Simulation summary

Crystal, Symmetry, Case, Method, "Mean width of the phonons, as a share of their frequency, at 300 K by the Boltzmann equation in HSE06 [%]", Share of the lattice thermal conductivity that is tunnelling between modes at 300 K by the Boltzmann equation in HSE06 [%]
GdO4V, I41/amd, "temperature: 300, grain: 20", Boltzmann equation in the hybrid HSE06, 1.92, 4.92
CuF6NaRb2, Fm-3m, temperature: 300, Boltzmann equation in the hybrid HSE06, 5.11, 9.71